Computed values

BaMg2N2 (P-3m1) | PBEsol | directionally averaged lattice thermal conductivity κ_L at 300 K 4.805 W/(m·K) | in-plane (⊥ c) lattice thermal conductivity at 300 K 5.623 W/(m·K) | c-axis lattice thermal conductivity at 300 K 3.168 W/(m·K) | direction-averaged lattice contribution to the thermal conductivity at 300 K with every element isotopically pure 4.853 W/(m·K)
Hf1 S2 (R-3m, #166) | PET-MAD-S 1.6+D3(BJ) (machine-learned potential) | directionally averaged lattice thermal conductivity κ_L at 300 K 12.67 W/(m·K) | in-plane (⊥ c) lattice thermal conductivity at 300 K 17.79 W/(m·K) | c-axis lattice thermal conductivity at 300 K 2.415 W/(m·K) | direction-averaged lattice contribution to the thermal conductivity at 300 K with every element isotopically pure 12.77 W/(m·K)
K1 Na2 Sb1 (Fm-3m, #225), -1.6% (001) biaxial strain | PET-MAD-S 1.6 (machine-learned potential) | directionally averaged lattice thermal conductivity κ_L at 300 K 1.754 W/(m·K) | in-plane (⊥ c) lattice thermal conductivity at 300 K 1.782 W/(m·K) | c-axis lattice thermal conductivity at 300 K 1.698 W/(m·K) | direction-averaged lattice contribution to the thermal conductivity at 300 K with every element isotopically pure 1.758 W/(m·K)
Al1 As2 Bi2 Ga3 (P3m1, #156) | PBEsol (remark: doubtful: two programs disagree under PBEsol; metallic, and in good metals electrons carry most of the heat; the lattice part leaves out scattering by electrons, so may be too high) | directionally averaged lattice thermal conductivity κ_L at 300 K 4.857 W/(m·K) | in-plane (⊥ c) lattice thermal conductivity at 300 K 5.968 W/(m·K) | c-axis lattice thermal conductivity at 300 K 2.633 W/(m·K) | direction-averaged lattice contribution to the thermal conductivity at 300 K with every element isotopically pure 4.875 W/(m·K)